Simulation summary

We ran r2SCAN on FePd$_8$Zn$_2$ (space group Immm) and found that its n(Fe 3d) per atom summed over filled states is 6.3, its centroid of the occupied Fe 3d PDOS (E$_F$ = 0) is -4.09 eV, its n(Pd 4d) per atom summed over filled states is 9.4, its centroid of the occupied Pd 4d PDOS (E$_F$ = 0) is -2.58 eV, its n(Zn 3d) per atom summed over filled states is 10 and its centroid of the occupied Zn 3d PDOS (E$_F$ = 0) is -6.96 eV.